Computed values

BaCdGa (space group P6_3/mmc), on the lattice of BaCdSn by PBEsol+SOC → density of states within about 0.2 eV of the Fermi level 1.194 states/eV per atom
Be5Fe (space group F-43m), +3% uniaxial strain along [001] by TM → density of states within about 0.2 eV of the Fermi level 0.490 states/eV per atom, spin polarisation near the Fermi level -69.02 %, largest spin moment on one atom 1.541 μB, energy relative to the unstrained cell 5.317 meV/atom, uniaxial stress, positive in tension 7.431 GPa